DFT results

cubic cadmium(II) fluoride
functional: PBE
volume of the conventional unit cell (12 atoms): 165.3 Å³
volume per atom: 13.77 Å³

Ag2Zn5Ga5 [C2/m]
functional: r2SCAN
volume of the conventional unit cell: 401.5 Å³
number of formula units Z: 2
volume per atom: 16.73 Å³